Calculated properties

Q: What does DFT-r2SCAN give for Nd2Mn3Cu9P7 in P-6?
A: The E above hull is 0.0 meV per atom, the DOS at EF is 0.09 per eV per atom, the bare Sommerfeld coefficient is 4.4 mJ/(mol K²), the density is 6.77 g/cm³ and the μ_net without 4f moments is 4.8 μB per formula unit.

Q: What does PBEsol+DMFT give for La2Pd2PSbO2 in P4mm (on the lattice of La2Pd2PAsO2)?
A: The Sommerfeld parameter γ is 6.224 mJ/(mol K²).